Computed values

- ZnBi2ZrO6 (space group R3): SevenNet-0 (machine-learned potential) frequency of the lowest Γ-point optical mode (negative values denote imaginary frequencies) 74.96 cm⁻¹
- trigonal Ca2FeO3 (space group P-3m1): PBEsol frequency of the lowest Γ-point optical mode (negative values denote imaginary frequencies) 116.2 cm⁻¹
- tetragonal MgLuNS (space group P4/mmm): LDA frequency of the lowest Γ-point optical mode (negative values denote imaginary frequencies) -227.1 cm⁻¹
- Ti2MoCN2 (space group I4/mmm): PET-OMAD-S (machine-learned potential) frequency of the lowest Γ-point optical mode (negative values denote imaginary frequencies) 146.7 cm⁻¹
- trigonal Ga2AlN2P (space group P3m1): MACE-MPA-0 (machine-learned potential) frequency of the lowest Γ-point optical mode (negative values denote imaginary frequencies) 89.52 cm⁻¹